First-principles data

Task: estimate the HSE06 result for In_{Ti} in non-crystalline SrTiO₃ (mean over sites) (remark: this method failed its lab check; a learned potential made the glass; only 3 of 6 sites gave a value).
Answer: effective correlation energy U (charge -2) -1.10 eV